DFT results

Task: estimate the PET-OMat-S (machine-learned potential) result for tetragonal Hf1 O8 Zr3 [P-4m2].
Answer: unit cell volume (12 atoms) 137.7 Å³

Task: estimate the r2SCAN+rVV10 result for trigonal Cu3 Fr1 S1 Se1 [P3m1].
Answer: unit cell volume (Z = 1) 170.5 Å³

Task: estimate the r2SCAN+D3(BJ) result for orthorhombic C1 S2 [Cmce].
Answer: unit cell volume (Z = 4) 308.9 Å³

Task: estimate the MACE-MPA-0 (machine-learned potential) result for orthorhombic Ba4 O15 Pb1 Zr5 [Cmmm].
Answer: unit cell volume (Z = 2) 766.1 Å³ and volume per atom 15.32 Å³